{"formula": "Pb₂Bi₂Se₄S", "sg": "P3̄m1", "xc": "HSE06+D3", "volume of the conventional unit cell [Å³]": 242.9, "number of formula units Z": 1}
{"formula": "MgAl₂P₂", "sg": "P6₃/mmc", "xc": "MS1", "unit cell volume (10 atoms) [Å³]": 195.7}